compound	functional	shortest interatomic distance across the interface [angstrom]	interface dipole Δ [eV]
cubic PrMg2(110)/orthorhombic ZrO2(110) junction	r2SCAN+rVV10	2.02	0.734